monoclinic Cu$_{6}$Zn$_{3}$Sn$_{3}$Se$_{4}$S$_{8}$ (space group Cm), vanadium at the Sn position, on the 2a site, fractional coordinates 0.67, 0, 0.84 by r2SCAN with HSE06 band edges -> ZPL for capture of a valence-band hole (initial charge state -1) 0.76 eV, d$_{FC}$ (hole capture, initial charge state -1) 0.10 eV, photoluminescence peak energy for radiative recombination of a valence-band hole with the defect in charge state -1 0.66 eV, FWHM at 300 K of the luminescence from hole capture by a centre of charge -1 0.17 eV
RbBe2P3O10 (space group C2/c), N on O's site, site 8f at 0.05 0.27 0.65 by r2SCAN with HSE06 band edges -> zero-phonon energy for electron capture at a centre of charge 0 4.97 eV, relaxation energy for electron capture in charge state 0 1.54 eV, mean energy of the phonons coupled to electron capture by a center of charge 0 101 meV, free-to-bound emission peak (radiative electron capture, initial q = 0) 3.44 eV, emission bandwidth at 300 K for electron capture by a center of charge 0 0.95 eV
zincospiroffite (Zn$_{2}$Te$_{3}$O$_{8}$), point defect V$_\text{O}$, Wyckoff position 8f (0.08, 0.09, 0.35) by r2SCAN with HSE06 band edges (remark: further charges may be stable) -> ZPL for capture of a valence-band hole (initial charge state +1) 2.39 eV, d$_{FC}$ (hole capture, initial charge state +1) 2.09 eV, mean phonon energy of the q → q + 1 hole-capture transition with q = +1 24 meV, lower bound on the HR factor for hole capture at charge +1 87.5, classical NMP hole-capture barrier (initial charge state +1) 0.01 eV
orthorhombic Ca$_{2}$VO$_{4}$Cl (space group Pbcm), point defect v$_\text{O}$, crystallographic site 8e, x/a = 0.46, y/b = 0.23, z/c = 0.62 by r2SCAN with HSE06 band edges (remark: further charges may be stable) -> ZPL for capture of a valence-band hole (initial charge state +1) 2.59 eV, d$_{FC}$ (hole capture, initial charge state +1) 1.15 eV, mean phonon energy of the q → q + 1 hole-capture transition with q = +1 66 meV, lower bound on the HR factor for hole capture at charge +1 17.5, classical NMP hole-capture barrier (initial charge state +1) 0.46 eV, photoluminescence peak energy for radiative recombination of a valence-band hole with the defect in charge state +1 1.45 eV
wurtzite-derived Mg2SbN3 (space group Cmc21), Mg on Sb's site by r2SCAN with HSE06 band edges (remark: further charges may be stable) -> ZPL for capture of a valence-band hole (initial charge state 0) 1.49 eV, d$_{FC}$ (hole capture, initial charge state 0) 0.76 eV, mean phonon energy of the q → q + 1 hole-capture transition with q = 0 76 meV, lower bound on the HR factor for hole capture at charge 0 9.9, classical NMP hole-capture barrier (initial charge state 0) 0.18 eV, photoluminescence peak energy for radiative recombination of a valence-band hole with the defect in charge state 0 0.73 eV
triclinic C$_{20}$H$_{10}$F$_{2}$N$_{2}$O$_{2}$ (space group P$\bar{1}$), point defect S$_\text{F}$ by r2SCAN+rVV10 with HSE06 band edges -> ZPL for capture of a valence-band hole (initial charge state -1) 2.04 eV, d$_{FC}$ (hole capture, initial charge state -1) 0.16 eV, photoluminescence peak energy for radiative recombination of a valence-band hole with the defect in charge state -1 1.88 eV, FWHM at 300 K of the luminescence from hole capture by a centre of charge -1 0.21 eV
SrCaZnP2 (space group Cmc21), Cr on Zn's site by r2SCAN with HSE06 band edges -> ZPL for capture of a valence-band hole (initial charge state -1) 0.70 eV, d$_{FC}$ (hole capture, initial charge state -1) 0.29 eV, mean phonon energy of the q → q + 1 hole-capture transition with q = -1 28 meV, lower bound on the HR factor for hole capture at charge -1 10.3, classical NMP hole-capture barrier (initial charge state -1) 0.14 eV, photoluminescence peak energy for radiative recombination of a valence-band hole with the defect in charge state -1 0.41 eV
triclinic C$_{14}$H$_{13}$N$_{5}$O$_{5}$ (space group P$\bar{1}$), point defect V$_\text{O}$, on the 2i (0.38, 0.73, 0.93) site by r2SCAN+rVV10 with HSE06 band edges (remark: Its formation energy is below zero at every Fermi level, so either the crystal takes up this defect in bulk, or a competing phase that would limit it isn't listed) -> zero-phonon energy for electron capture at a centre of charge +1 2.36 eV, relaxation energy for electron capture in charge state +1 0.45 eV, mean energy of the phonons coupled to electron capture by a center of charge +1 117 meV, classical electron capture barrier ΔE$_{b}$ (initial charge +1) 2.00 eV, free-to-bound emission peak (radiative electron capture, initial q = +1) 1.91 eV, emission bandwidth at 300 K for electron capture by a center of charge +1 0.55 eV
Mg2TaN3 (space group C2/m), W on Ta's site by r2SCAN with HSE06 band edges (remark: further charges may be stable) -> ZPL for capture of a valence-band hole (initial charge state 0) 1.80 eV, d$_{FC}$ (hole capture, initial charge state 0) 0.63 eV, mean phonon energy of the q → q + 1 hole-capture transition with q = 0 68 meV, photoluminescence peak energy for radiative recombination of a valence-band hole with the defect in charge state 0 1.16 eV, FWHM at 300 K of the luminescence from hole capture by a centre of charge 0 0.52 eV
Rb2Pd3Se4 (space group Fddd), N on Se's site by r2SCAN+rVV10 with HSE06 band edges -> ZPL for capture of a valence-band hole (initial charge state -1) 0.99 eV, d$_{FC}$ (hole capture, initial charge state -1) 0.40 eV, mean phonon energy of the q → q + 1 hole-capture transition with q = -1 37 meV, classical NMP hole-capture barrier (initial charge state -1) 0.22 eV, photoluminescence peak energy for radiative recombination of a valence-band hole with the defect in charge state -1 0.59 eV, FWHM at 300 K of the luminescence from hole capture by a centre of charge -1 0.37 eV
trigonal SrAs$_{2}$O$_{6}$ (space group P$\bar{3}$1m), point defect W$_\text{As}$ by r2SCAN with HSE06 band edges (remark: further charges may be stable) -> ZPL for capture of a valence-band hole (initial charge state 0) 3.62 eV, d$_{FC}$ (hole capture, initial charge state 0) 0.97 eV, mean phonon energy of the q → q + 1 hole-capture transition with q = 0 80 meV, lower bound on the HR factor for hole capture at charge 0 12.1, photoluminescence peak energy for radiative recombination of a valence-band hole with the defect in charge state 0 2.65 eV
tetragonal Ag$_{2}$BeSiSe$_{4}$ (space group I$\bar{4}$), point defect P$_\text{Si}$ by r2SCAN with HSE06 band edges -> ZPL for capture of a valence-band hole (initial charge state 0) 1.47 eV, d$_{FC}$ (hole capture, initial charge state 0) 0.38 eV, mean phonon energy of the q → q + 1 hole-capture transition with q = 0 27 meV, lower bound on the HR factor for hole capture at charge 0 13.8, classical NMP hole-capture barrier (initial charge state 0) 0.78 eV, photoluminescence peak energy for radiative recombination of a valence-band hole with the defect in charge state 0 1.09 eV
orthorhombic Ba$_{3}$HfF$_{10}$ (space group Cmcm), point defect O$_\text{F}$, Wyckoff position 8g (0.16, 0.6, 0.25) by r2SCAN with HSE06 band edges -> zero-phonon energy for electron capture at a centre of charge 0 4.90 eV, relaxation energy for electron capture in charge state 0 2.13 eV, mean energy of the phonons coupled to electron capture by a center of charge 0 39 meV, lower bound to the Huang-Rhys S factor for electron capture at a centre in charge state 0 54.9, free-to-bound emission peak (radiative electron capture, initial q = 0) 2.77 eV
orthorhombic Si$_{2}$Se (space group Cmcm), point defect V$_\text{Se}$ by r2SCAN+rVV10 with HSE06 band edges -> zero-phonon energy for electron capture at a centre of charge 0 0.28 eV, relaxation energy for electron capture in charge state 0 0.19 eV, mean energy of the phonons coupled to electron capture by a center of charge 0 31 meV, lower bound to the Huang-Rhys S factor for electron capture at a centre in charge state 0 6.2, classical electron capture barrier ΔE$_{b}$ (initial charge 0) 0.01 eV
triclinic C$_{28}$H$_{20}$Br$_{2}$HgN$_{8}$O$_{2}$ (space group P$\bar{1}$), point defect Cl$_\text{O}$ by r2SCAN+rVV10 with HSE06 band edges (remark: further charges may be stable) -> zero-phonon energy for electron capture at a centre of charge +1 1.68 eV, relaxation energy for electron capture in charge state +1 0.36 eV, mean energy of the phonons coupled to electron capture by a center of charge +1 126 meV, free-to-bound emission peak (radiative electron capture, initial q = +1) 1.32 eV, emission bandwidth at 300 K for electron capture by a center of charge +1 0.50 eV
cubic calcium indate (space group Fd$\bar{3}$m), point defect Li$_\text{Ca}$ by r2SCAN with HSE06 band edges (remark: further charges may be stable) -> zero-phonon energy for electron capture at a centre of charge 0 2.43 eV, relaxation energy for electron capture in charge state 0 1.04 eV, mean energy of the phonons coupled to electron capture by a center of charge 0 47 meV, lower bound to the Huang-Rhys S factor for electron capture at a centre in charge state 0 22.1, classical electron capture barrier ΔE$_{b}$ (initial charge 0) 0.46 eV, free-to-bound emission peak (radiative electron capture, initial q = 0) 1.39 eV